α-Mg3Bi2 (space group P-3m1) | DFT-PBEsol | formation energy -0.2 eV atom⁻¹ [experimental value: formation enthalpy = -126.8 kJ/mol]
W$_{3}$MoTe$_{2}$Se$_{6}$ (space group P-6m2, No. 187) | r2SCAN+rVV10 | formation energy -0.5 eV atom⁻¹
HfZrCo$_{4}$B$_{4}$ (space group P4/mmm, No. 123) | DFT-r2SCAN | formation energy -0.6 eV atom⁻¹
TaNb2Au6Al3 (space group Cmmm) | DFT-HSE06 | formation energy -0.2 eV atom⁻¹
Ti2GaAl (space group P4/mmm) | DFT-r2SCAN | formation energy -0.5 eV atom⁻¹
tetragonal potassium chlorostannate | r2SCAN+rVV10 | formation energy -1.8 eV atom⁻¹ [experimental value: K2SnCl6 (Fm-3m): formation enthalpy = -1518 kJ/mol (single crystal, 298 K)]
iron mononitride (space group F-43m, No. 216) | DFT-r2SCAN | formation energy -0.1 eV atom⁻¹
Eu$_{2}$CmTaO$_{6}$ (space group P2$_{1}$/c, No. 14) | DFT-r2SCAN | formation energy -3.3 eV atom⁻¹
TiIn (space group Pmma) | DFT-r2SCAN | formation energy -0.2 eV atom⁻¹
RbCaCl3 (space group P4/mbm) | PET-OMAD-S (machine-learned potential) | formation energy -2.3 eV atom⁻¹
RhSbTeO$_{6}$ (space group P2$_{1}$, No. 4) | r2SCAN+rVV10 | formation energy -1.2 eV atom⁻¹
SiGeO$_{4}$ (space group Pnc2, No. 30) | DFT-HSE06 | formation energy -2.2 eV atom⁻¹
thallium promethium uranium sulfide Tl2Pm2US6 (space group #12) | r2SCAN+rVV10 | formation energy -1.7 eV atom⁻¹
xenotime yttrium(III) phosphate (space group I4$_{1}$/amd, No. 141) | DFT-r2SCAN | formation energy -3.3 eV atom⁻¹
zinc polonide (space group F-43m, No. 216) | HSE06+D3 | formation energy -0.3 eV atom⁻¹